CaMnOSe in Pnma; r²SCAN; electron mass (along c): 0.50 m_e; electron mass (along a): 0.59 m_e; electron mass (along b): 0.67 m_e
Cu(O<sub>2</sub>)F in Pmn2<sub>1</sub>; r²SCAN; shear modulus: 30.7 GPa; Young's modulus: 83.1 GPa; Poisson ratio: 0.35; density: 4.62 g/cm³; hydrostatic bulk modulus: 91.3 GPa; universal anisotropy index: 2.4
Zn3Mo2O9 in P21/m; r²SCAN; vibrational free energy (50 K): 66 meV/atom; vibrational free energy (100 K): 63 meV/atom; vibrational free energy (200 K): 51 meV/atom; vibrational free energy (298 K): 31 meV/atom; vibrational free energy (600 K): -68 meV/atom; vibrational free energy (1000 K): -253 meV/atom
NaPbBiO3 in P21/m; HSE; calculated band gap: 3.11 eV
LaAuZn<sub>2</sub>Ge in I4mm; r²SCAN; states at the Fermi level: 0.41 per eV per atom
Y<sub>4</sub>TiIr<sub>5</sub> in P4/mmm; r²SCAN; colour CIELAB (L*): 75; colour CIELAB (a*): 4; colour CIELAB (b*): 8; colour CIELAB (C*): 9
CaRh<sub>6</sub>SbAs<sub>3</sub> in P-6m2; r²SCAN; plasma frequency: 2.80 eV; rms Fermi velocity: 3.24 ×10⁵ m/s; resistivity times mean free path: 21.6 ×10⁻¹⁶ Ω m²; lowest plasma frequency: 2.74 eV; highest plasma frequency: 2.90 eV; resistivity times mean free path along best axis: 19.2 ×10⁻¹⁶ Ω m²
BaLaS<sub>2</sub>F in P4/nmm, -1% biaxial strain in the (100) plane; revPBE0; lowest optical phonon at the zone centre (negative if imaginary): 12.61 cm⁻¹